Simulation summary

- BiSc$_2$O [P4/nmm, No. 129]: r2SCAN bulk modulus K 94 GPa
- Pt$_2$Er (110) [Fd-3m, No. 227]: r2SCAN electron work function 4.09 eV
- TaTlOBr$_2$Cl$_2$ [C2, No. 5]: HSE06 calculated bandgap 2.71 eV
- SnRhSr [C2/m, No. 12]: r2SCAN elastic tensor component C$_{46}$ 8.5 GPa
- ZnPt$_3$Ca$_2$Si$_4$ [P-4m2, No. 115]: PBEsol + SOC phonon energy at 50% accumulation of the 77 K electrical resistivity 8.5 meV
- Ti2FeNiIr2Ga2 [P-4m2]: r2SCAN log-log slope of magnetic moment versus volume 3.49, modulus of hydrostatic compression 200 GPa
- Pd$_3$NiTi$_2$HfAs$_4$ [Pm, No. 6]: r2SCAN formation energy per atom -0.76 eV/atom
- AlTm$_2$Si$_2$ [Immm, No. 71]: r2SCAN volume-specific absorption cross-section σ$_{abs}$/V of a small sphere in H₂O (400–700 nm) 12 μm²/μm³, volume-specific absorption cross-section σ$_{abs}$/V of a small sphere in H₂O (700–1350 nm) 4.9 μm²/μm³